MACE-MPA-0 (machine-learned potential) predicts that RhNiMg$_2$ (P4/mmm) has a volume of the unit cell (Z = 1) of 59.09 Å³.

LDA predicts that KLaCu$_2$Sb$_2$ (Pnnm) has a volume of the unit cell (12 atoms) of 289.8 Å³.

r2SCAN predicts that LaCoGe (P4/nmm) has a cell volume V (Z = 2) of 126.8 Å³.

PBEsol gives CaNbNO$_2$ (P4mm) a conventional cell volume (Z = 1) of 66.87 Å³.